Calculated properties

Q: What does GGA-PBEsol give for PbHfO3 (lead hafnium oxide) [I4/m]?
A: The volume of the conventional unit cell is 663.1 Å³ and the number of atoms in the cell is 40.

Task: estimate the LDA result for GaAl3As2PSb [Pm].
Answer: volume of the conventional unit cell 184.9 Å³ and number of formula units Z 1

Task: estimate the r2SCAN+rVV10 result for TlZrSe2 (thallium zirconium selenide) [P-3m1].
Answer: volume of the conventional unit cell 102.0 Å³ and number of formula units Z 1

Q: What does SevenNet-0 (machine-learned potential) give for ZnZrO3 [R3c]?
A: The volume of the conventional unit cell (hexagonal axes) is 364.1 Å³ and the number of atoms in the cell is 30.

Task: estimate the r²SCAN result for LaOsGe2 (lanthanum osmium germanide) [P21/m].
Answer: volume of the conventional unit cell 167.2 Å³ and number of atoms in the cell 8

Task: estimate the SevenNet-l3i5 (machine-learned potential) result for intermetallic PtAg2Cu3 [P2/m].
Answer: volume of the conventional unit cell 87.14 Å³ and number of formula units Z 1

Q: What does vdW-DF-C09 give for Hf5Al2C3 (hafnium aluminum carbide) [R-3m]?
A: The volume of the conventional unit cell (hexagonal axes, 30 atoms) is 469.3 Å³.

Task: estimate the r2SCAN+rVV10 result for Y4RuSe2 (yttrium ruthenium selenide) [Cmcm].
Answer: volume of the conventional unit cell (Z = 4) 705.9 Å³ and volume per atom 25.21 Å³

Task: estimate the PET-OMAD-S+D3(BJ) (machine-learned potential) result for CsH (cesium hydride) [P63/mmc].
Answer: volume of the conventional unit cell 108.3 Å³ and number of atoms in the cell 4

Q: What does r²SCAN give for YbZr4S8 [R-3m]?
A: The volume of the conventional unit cell (hexagonal axes) is 887.6 Å³ and the number of formula units Z is 3.

Q: What does PBE+D3(BJ) give for Hf3Se5Te [R3]?
A: The volume of the conventional unit cell (hexagonal axes) is 679.6 Å³, the number of formula units Z is 3 and the volume per atom is 25.17 Å³.

Q: What does GGA-PBEsol give for Rh4AlGa3Ge2 (rhodium aluminum gallium germanide) [Cm]?
A: The volume of the conventional unit cell is 308.2 Å³ and the number of formula units Z is 2.

Task: estimate the HSE12s+SOC result for LaCu3Al2 [P6/mmm].
Answer: volume of the conventional unit cell 105.1 Å³, number of atoms in the cell 6 and volume per atom 17.51 Å³

Task: estimate the vdW-DF2 result for CO2 [P42/mnm].
Answer: volume of the conventional unit cell (Z = 2) 82.36 Å³

Q: What does MACE-MPA-0+D3(BJ) (machine-learned potential) give for CsBaGaCl6 (cesium barium gallium chloride) [P312]?
A: The volume of the conventional unit cell (Z = 1) is 331.0 Å³ and the volume per atom is 36.77 Å³.

Q: What does HSE06 give for Zr6Al2P (zirconium aluminum phosphide) [P-62m]?
A: The volume of the conventional unit cell is 182.7 Å³ and the number of atoms in the cell is 9.

Q: What does HSE06+D3 give for B17AsN18 [P3m1]?
A: The volume of the conventional unit cell is 370.4 Å³, the number of atoms in the cell is 36 and the volume per atom is 10.29 Å³.

Q: What does PET-OMat-S (machine-learned potential) give for Pb4S2SeTe [Pm]?
A: The volume of the conventional unit cell is 249.3 Å³ and the number of formula units Z is 1.

Q: What does PET-OMat-S (machine-learned potential) give for intermetallic VPd [P4/nmm]?
A: The volume of the conventional unit cell (4 atoms) is 57.54 Å³.

Q: What does r2SCAN+rVV10 give for TaSn3S2Se6 [P2/m]?
A: The volume of the conventional unit cell (12 atoms) is 301.4 Å³.

Q: What does r2SCAN+rVV10 give for TiNI [Pca21]?
A: The volume of the conventional unit cell is 307.4 Å³, the number of atoms in the cell is 12 and the volume per atom is 25.62 Å³.

Q: What does PW91 give for wurtzite HgTe [P63mc]?
A: The volume of the conventional unit cell is 146.8 Å³, the number of atoms in the cell is 4 and the volume per atom is 36.69 Å³.

Task: estimate the r2SCAN+D3(BJ) result for InGaZnO4 (indium gallium zinc oxide) [R3m].
Answer: volume of the conventional unit cell (hexagonal axes) 242.6 Å³, number of formula units Z 3 and volume per atom 11.55 Å³

Q: What does PET-MAD-S 1.6 (machine-learned potential) give for InGa4AlAs6 (indium gallium aluminum arsenide) [Pmm2]?
A: The volume of the conventional unit cell (12 atoms) is 284.7 Å³ and the volume per atom is 23.73 Å³.

Q: What does r²SCAN give for BaOsF6 (barium osmium fluoride) [R-3]?
A: The volume of the conventional unit cell (hexagonal axes) is 344.4 Å³ and the number of atoms in the cell is 24.

Q: What does r²SCAN give for intermetallic Ca6AgAuAl4 [I4/mmm]?
A: The volume of the conventional unit cell is 602.6 Å³ and the number of atoms in the cell is 24.

Q: What does GFN1-xTB (tight binding) give for FeSi-type CoSi?
A: The volume of the conventional unit cell (8 atoms) is 91.93 Å³ and the volume per atom is 11.49 Å³.

Q: What does SevenNet-0 (machine-learned potential) give for PtNiGeSi [P4mm]?
A: The volume of the conventional unit cell (4 atoms) is 56.40 Å³.

Task: estimate the LDA result for BiCuSeO [P4/nmm].
Answer: volume of the conventional unit cell (Z = 2) 133.4 Å³ and volume per atom 16.68 Å³

Q: What does LAK give for intermetallic YSc2Au3 [P4/mmm]?
A: The volume of the conventional unit cell (6 atoms) is 128.5 Å³ and the volume per atom is 21.41 Å³.

Q: What does MACE-MPA-0 (machine-learned potential) give for AgAl2Se4 (silver aluminum selenide) [P-42m]?
A: The volume of the conventional unit cell is 184.3 Å³ and the number of atoms in the cell is 7.

Task: estimate the GGA-PBEsol result for SnSi3C4 [P-43m].
Answer: volume of the conventional unit cell 92.86 Å³ and number of formula units Z 1